## HfN2V [#187]
LDA results
cell volume V: 38.68 Å³
number of atoms in the cell: 4

## ordered HfGe0.5Si0.5O4 [#35]
MACE-MPA-0 (machine-learned potential) results
cell volume V (24 atoms): 254.5 Å³
volume per atom: 10.60 Å³

## HfOs2Zr [#225]
r2SCAN results
cell volume V: 276.8 Å³
number of formula units Z: 4

## α-ThSi2-type Ge2La
HSE06 results
cell volume V (12 atoms): 287.3 Å³

## Ni2ZrAl [Fm-3m]
PBEsol results
cell volume V: 222.1 Å³
number of formula units Z: 4
volume per atom: 13.88 Å³

## BaO2Pb [#26]
rev-vdW-DF2 results
cell volume V: 159.1 Å³
number of atoms in the cell: 8
volume per atom: 19.89 Å³

## As24Cd16P8Sn15V [#1]
r2SCAN+rVV10 results
cell volume V: 1729 Å³
number of atoms in the cell: 64
volume per atom: 27.01 Å³

## CoNi5Si3 [#119]
PET-OMat-S (machine-learned potential) results
cell volume V: 222.5 Å³
number of formula units Z: 2

## MoNb3 [#225]
r2SCAN+SOC results
cell volume V: 276.3 Å³
number of atoms in the cell: 16
volume per atom: 17.27 Å³

## Au3Bi4Lu3 [#220]
r2SCAN results
cell volume V (Z = 4): 1003 Å³

## AlCuPd6 [#123]
r2SCAN results
cell volume V (8 atoms): 114.6 Å³

## NiOPdSe [#8]
LDA results
cell volume V (Z = 2): 107.4 Å³
volume per atom: 13.43 Å³